First-principles data

Crystal & Space group & Theory & Result \\
\hline
monoclinic Ti₉In₃O₂ (titanium indium oxide) & C2 & r²SCAN & volume of the conventional unit cell 439.0 Å³; number of formula units Z 2 \\
trigonal Ir₂Ag₃Cu₁₁ intermetallic & P3m1 & PET-OMat-S (machine-learned potential) & volume of the conventional unit cell 214.9 Å³; number of formula units Z 1; volume per atom 13.43 Å³ \\